Computed values

* B19 TiPd: BEEF-vdW unit-cell volume 63.63 Å³, number of atoms in the cell 4, volume per atom 15.91 Å³
* Hg4Si3GeTe4 (space group P3m1): r²SCAN+rVV10 unit-cell volume 305.4 Å³, number of formula units Z 1
* S1 Se1 Sn4 Te2 (space group Cmmm): PBEsol unit-cell volume 449.7 Å³, number of formula units Z 2
* SrBi$_2$Te$_4$ (space group R$\bar{3}$m, no. 166): HSE06+D3 unit-cell volume (hexagonal axes) 698.7 Å³, number of atoms in the cell 21
* Mg$_2$NiCu (space group Fm$\bar{3}$m, no. 225): PET-OMAD-S (machine-learned potential) unit-cell volume 229.3 Å³, number of atoms in the cell 16
* In$_{13}$Ga$_{14}$Sn$_2$P$_{27}$ (space group R3, no. 146): r²SCANh unit-cell volume (hexagonal axes) 3882 Å³, number of formula units Z 3
* CaCu2Ge2 (space group I4/mmm): PBEsol unit-cell volume 169.5 Å³, number of atoms in the cell 10
* C54 titanium disilicide: LAK unit-cell volume 338.4 Å³, number of formula units Z 8, volume per atom 14.10 Å³
* L12 Pt3Sn (space group Pm-3m): r²SCAN+rVV10 unit-cell volume 64.44 Å³, number of formula units Z 1
* B4SeS3 (space group R3m): r²SCAN+rVV10 unit-cell volume (hexagonal axes) 344.2 Å³, number of formula units Z 3, volume per atom 14.34 Å³
* MoPAs (space group Cmc2$_1$, no. 36): MACE-MPA-0 (machine-learned potential) unit-cell volume 186.6 Å³, number of formula units Z 4
* Cu2GaInO4 (space group P-3m1): PBEsol unit-cell volume 98.41 Å³, number of formula units Z 1, volume per atom 12.30 Å³